Calculated properties

When BaAlSn3 (space group Cmcm, no. 63) is calculated with r2SCAN, the E_hull is 42 meV per atom, the atomization energy per atom is 3.46 eV atom⁻¹, the total DOS at the Fermi energy is 0.34 per eV per atom, the γ_band is 4.05 mJ/(mol K²), the crystallographic density D_x is 5.80 g/cm3 and the formation energy per atom including spin-orbit coupling is -0.376 eV atom⁻¹. We ran r2SCAN on ScFe4P2 (space group P4_2/mnm, no. 136) and found that its Cv (T = 50 K) is 28.7 J/(mol K), its Cv (T = 100 K) is 83.3 J/(mol K), its Cv (T = 200 K) is 137.2 J/(mol K), its Cv (T = 298 K) is 155.4 J/(mol K), its Cv (T = 600 K) is 169.4 J/(mol K) and its Cv (T = 1000 K) is 172.9 J/(mol K). When Y2CoNi4Ge3 (space group P-4m2, no. 115) is calculated with PBEsol+DMFT, the γ is 59.98 mJ/(mol K²). We ran r2SCAN on Na3Mn2CrSe6 (space group C2/m) and found that its E_hull is 6 meV per atom, its atomization energy per atom is 3.40 eV atom⁻¹, its total DOS at the Fermi energy is 0.32 per eV per atom, its γ_band is 8.9 mJ/(mol K²) and its crystallographic density D_x is 4.61 g/cm3.